Simulation summary

With GGA-PBEsol, we obtain for Mg6InSn (space group P4/mmm) a lowest optical phonon at the zone centre (negative if imaginary) of 68.38 cm⁻¹, a resistivity from phonons at 300 K (in the basal plane) of 7.532 μΩ cm, a resistivity from phonons at 300 K (along c) of 8.385 μΩ cm, an electron-phonon coupling constant λ of 0.384 and an electrons' mean free path at 300 K of 13.96 nm.